At the r²SCAN level, LaNi4Mn3O12 (Im-3, no. 204) (remark: the magnetic order is undecided) shows a magnetic moment of 8.0 μB/formula unit.
At the r²SCAN level, Ag2CrInO4 (C2/m) (remark: not the ground state) shows a magnetic moment of 0.00 μB/formula unit.
According to PBEsol, MoCoSi (F-43m, no. 216) (remark: another spin order may be lower) has a magnetic moment of 0.55 μB/formula unit.
According to PBE, Fe5Co2Ni3 (P4/mmm) (remark: another spin order may be lower) has a magnetic moment of 18.04 μB/formula unit.
At the r²SCAN level, K2CuBi (Cmcm, no. 63) shows a magnetic moment of 0.00 μB/formula unit.
According to r²SCAN, Ti3Ta18Nb3Hg5Cd (Cm, no. 8) has a magnetic moment of 0.00 μB/formula unit.
According to PBEsol, RhPdBe2 (Fm-3m, no. 225) has a magnetic moment of 0.00 μB/formula unit.
At the SCAN+rVV10 level, HfZrMoO6 (P1, no. 1) (remark: another spin order may be lower) shows a magnetic moment of 2.00 μB/formula unit.